compound & space group & theory & result \\
\hline
C18H9F4N3O4 & P-1 & r²SCAN+rVV10 & average Bader charge of C 0.38 e; average Bader charge of O -1.18 e; average Bader charge of N -0.14 e; average Bader charge of F -0.67 e \\
SmCuP2 & I4/mmm, tetragonal & r2SCAN & average Bader charge of Sm 1.66 e; average Bader charge of Cu 0.20 e; average Bader charge of P -0.93 e \\
K3Cu2NiF9 & C2, monoclinic & r²SCAN+U & average Bader charge of K 0.90 e; average Bader charge of Cu 1.44 e; average Bader charge of Ni 1.49 e; average Bader charge of F -0.79 e \\
Zr2WB6 & P6/mmm, hexagonal & r2SCAN & average Bader charge of Zr 1.64 e; average Bader charge of W 0.99 e; average Bader charge of B -0.71 e \\